DFT results

When CoNi2Cu (R-3m) is calculated with r2SCAN, the volume of the conventional unit cell (hexagonal axes) is 129.4 Å³ and the number of atoms in the cell is 12. We ran MACE-MPA-0 (machine-learned potential) on rhombohedral Mg1 Se2 Sn4 Te3 (R3m) and found that its volume of the conventional unit cell (hexagonal axes, 30 atoms) is 890.6 Å³ and its volume per atom is 29.69 Å³. When hexagonal B2 N3 Si1 (P-6) is calculated with r2SCAN, the volume of the conventional unit cell (Z = 6) is 376.2 Å³. We ran MACE-MPA-0 (machine-learned potential) on monoclinic Al1 Ni2 Pt2 (C2/m) and found that its volume of the conventional unit cell is 133.7 Å³ and its number of atoms in the cell is 10.